{"formula": "Al2InSb3", "sg": "I-4m2, No. 119", "xc": "DFT (PBEsol)", "unit cell volume (Z = 2) [Å³]": 371.9}
{"formula": "PbPt", "sg": "P63/mmc, No. 194", "xc": "PET-OMAD-S (machine-learned potential)", "unit cell volume [Å³]": 87.84, "number of atoms in the cell": 4, "volume per atom [Å³]": 21.96}
{"formula": "Ru2MoSi", "sg": "P4/mmm, No. 123", "xc": "r2SCAN meta-GGA", "unit cell volume (4 atoms) [Å³]": 53.67}
{"formula": "Cs2AsNO6", "sg": "Pmm2, No. 25", "xc": "DFT (PBEsol)", "unit cell volume [Å³]": 188.4, "number of atoms in the cell": 10, "volume per atom [Å³]": 18.84}